[r²SCAN+rVV10, for the best-conducting or the mean polarisation] AgTi3S6 (space group R-3): lowest plasmon excitation energy (polarization-averaged or polarized along the best-conducting direction) = 0.69 eV
[RPBE] Hf2ZrNbN4 (space group I-4m2): V/N = 11.8 Å³/atom
[r²SCAN] B2 LaMg: ρ_calc = 4.312 g/cm³, mean nearest-neighbor separation = 3.443 Å, cell parameter a = 3.976 Å, mean Mg-site bond distance (CN = 8) = 3.443 Å; vs measured: a = 3.973 Å (CsCl type)
[PBEsol+D3(BJ)] Tl2O, sheet, two layers, turned 180°, Tl over Tl: bilayer E_bind per unit area = 0.476 J m-2
[linear response in PBEsol] LaNiPt4 (space group P-6m2): λ = 0.42
[r²SCAN] SrRh4Ga6 (space group P-6m2): heat of formation = -0.59 eV/atom
[r²SCAN] Fe2Co (space group I4/mmm): ρ_calc = 8.20 g/cm³, energy above the lowest-energy combination of other phases = -1 meV/atom, cohesive energy (E_coh) = 4.85 eV/atom, electronic DOS g(E_F) = 0.31 per eV per atom
[r²SCAN] BaCo2P2 (space group I4/mmm): ρ_calc = 5.90 g/cm³, energy above the lowest-energy combination of other phases = -92 meV/atom, cohesive energy (E_coh) = 4.51 eV/atom, electronic DOS g(E_F) = 0.48 per eV per atom
[PBE] Na2LiCuTe2 (space group Ibam): heat of formation = -0.74 eV/atom
[PBE+D3(BJ)] WMoS4 (space group P-6m2), at 6 GPa: wavenumber of the lowest-lying optical phonon at the Brillouin zone centre (negative if imaginary) = 49.18 1/cm, relative permittivity ε_r (electronic contribution, averaged over directions) = 13.44, zero-frequency electronic refractive index (directional average) = 3.667
[r²SCAN+rVV10] Y3SeI2 (space group R-3m): V/N = 27.4 Å³/atom
[r²SCAN] NiGa4SiS4 (space group I-4): V/N = 19.4 Å³/atom